Simulation summary

compound & space group & theory & result \\
\hline
ordered La$_2$Mg$_{0.5}$Zn$_{0.5}$ & P4/mmm & DFT-r2SCAN & first-neighbor distance r(La–Zn) 3.25 angstrom; first-neighbor distance r(La–Mg) 3.43 angstrom \\
Ti$_4$FeRu$_5$ & P4/mmm & DFT-r2SCAN & first-neighbor distance r(Ti–Ru) 2.61 angstrom; first-neighbor distance r(Fe–Ru) 2.62 angstrom \\
SrCr3Ti4O12 & Im-3 & r²SCAN+U & first-neighbor distance r(Ti–O) 1.98 angstrom; first-neighbor distance r(Cr–O) 2.05 angstrom; first-neighbor distance r(Sr–O) 2.65 angstrom \\
Ti$_4$GeC$_2$P & P-6m2 & DFT-r2SCAN & first-neighbor distance r(Ti–C) 2.13 angstrom; first-neighbor distance r(Ti–P) 2.49 angstrom; first-neighbor distance r(Ti–Ge) 2.74 angstrom \\